1. N$_{3}$H$_{12}$Pb$_{3}$BiTe$_{4}$F$_{4}$ (space group P3m1): HSE06 with spin-orbit coupling linear-in-k spin-splitting parameter of the conduction band edge from HSE06 0.94 eV Å, overall weight of one spin axis in the CB-edge spin texture with the HSE06 hybrid functional 50 %, HSE06 lowest direct band gap minus fundamental band gap, both including spin–orbit coupling 0.01 eV, overall uniaxial spin fraction at the valence band maximum in HSE06 50 %, valence-band-edge valley splitting calculated with HSE06 0.000 meV, HSE06 Rashba fraction of the CBM spin texture 100 %
2. WFeN$_{2}$ (space group P6$_{3}$mc): r²SCAN heat of formation -0.39 eV per atom
3. Cu2MoSe4 (space group P-42m), Ta on Mo's site, in the growth that favours it most: r2SCAN+rVV10 with HSE06 band edges formation energy at the VBM for charge state 0 0.95 eV, formation energy at the VBM for charge state -1 1.08 eV
4. chalcopyrite copper indium diselenide: r2SCAN0 heat of formation -0.70 eV per atom [observed: formation enthalpy -200 kJ/mol, or -0.52 eV/atom]
5. orthorhombic B₁₂C₂Zn (space group Imma), temperature: 300: Boltzmann equation in PET-MAD, on a structure that the potential relaxed and DFT didn't average lattice thermal conductivity at room temperature from the Boltzmann transport equation with a machine-learned potential 20.36 W m⁻¹ K⁻¹, BTE-calculated κ$_{latt}$ in the direction of easiest heat flow at room temperature (ML interatomic potential) 27.33 W m⁻¹ K⁻¹, lattice contribution to the thermal conductivity at room temperature, minimized over direction (Boltzmann equation, ML interatomic potential) 11.38 W m⁻¹ K⁻¹, ratio of maximum to minimum directional lattice thermal conductivity at room temperature from the Boltzmann transport equation with a machine learning interatomic potential 2.40, average isotopically pure lattice thermal conductivity at room temperature (BTE, machine-learning potential) 24.56 W m⁻¹ K⁻¹, average fractional linewidth Γ/ω at room temperature from the phonon BTE with an ML potential 0.42 %
6. Cu$_{63}$Os (space group Fm$\bar{3}$m): r²SCAN bulk modulus 166 GPa
7. melt-quenched amorphous Zn$_{35.8}$Ga$_{11.3}$O$_{52.8}$: r2SCAN+rVV10 (remark: a learned potential made the glass; this method failed its lab check; its conductivities tend to be low) Allen–Feldman thermal conductivity κ$_{AF}$ at T = 600 K 0.857 W m⁻¹ K⁻¹
8. Al$_{6}$Ni$_{3}$CoRu$_{2}$ (space group P3m1), neutral aluminum-on-nickel antisite (AlNi) (site 1 of 3), 36 atoms per supercell, pure elements as reference: vdW-DF2 (remark: doubtful: it includes the strain energy of another functional's geometry) formation energy E$_{f}$ 1.81 eV
9. TaTi$_{5}$C$_{6}$ (space group C2/m): r²SCAN minimum Ti–C interatomic distance 2.16 Å, minimum Ta–C interatomic distance 2.18 Å
10. NiBi2 (space group C2/m): r²SCAN unscreened intraband plasma energy 4.17 eV, lowest principal unscreened plasma frequency 3.46 eV, energy of the lowest-lying plasmon 16.10 eV, −ε′/ε″ (633 nm) 0.07, solar absorptance of an opaque sample 39 %, luminous transmittance of a 10 nm thick film 17 %
11. Ba$_{2}$H$_{2}$Se (space group P$\bar{3}$m1): r2SCAN+rVV10 calculated bandgap energy 2.23 eV
12. Ga$_{2}$MgCa (space group Pnma): r²SCAN (remark: metallic, and in good metals electrons carry most of the heat) K/G 1.50, longitudinal acoustic velocity 4.88 km s⁻¹, S-wave velocity V$_{S}$ 2.89 km s⁻¹, average sound speed v$_{avg}$ 3.21 km s⁻¹, Debye temperature (Θ$_{D}$) 336 K, glass limit of κ$_{lat}$ 0.74 W m⁻¹ K⁻¹